crystal	symmetry	theory	result
monoclinic Cr$_2$VTe$_4$	C2/m	DFT (PBEsol)	volume of the unit cell 312.7 Å³; number of formula units Z 2; volume per atom 22.34 Å³
orthorhombic Ni$_2$PtAg$_5$	Cmmm	SevenNet-l3i5 (machine-learned potential)	volume of the unit cell 255.0 Å³; number of atoms in the cell 16
tetragonal LaAg$_2$Al$_2$	I4/mmm	r2SCAN meta-GGA	volume of the unit cell 215.1 Å³; number of formula units Z 2
monoclinic BaPb$_2$MnBr$_8$	P2/m	r²SCAN+U+rVV10	volume of the unit cell 418.6 Å³; number of atoms in the cell 12